Computed values

| Crystal | Space group | Case | Theory | B0 [GPa] | experiment |
|---|---|---|---|---|---|
| LaMn4Al8 | I4/mmm | - | r²SCAN | 88 | - |
| BaSiP2O8 | C2/m | - | PBEsol | 85 | - |
| SF6 | C2/m | - | r²SCAN+rVV10 | 13 | SF6 (phase not stated): bulk modulus = 2.62 GPa |
| K2NiF4-type Sr2RuO4 | - | - | SCAN | 154 | - |
| Hf2TaGa2 | P4/mbm | - | r²SCAN | 147 | - |
| cubic perovskite BaNbO3 | Pm-3m | at 2 GPa | PBEsol | 196 | - |
| Hf3Ti2In | Cmmm | - | r²SCAN | 104 | - |
| Pd4TeS | P-3m1 | periodic 2/2 multilayer | PBEsol | 140 | - |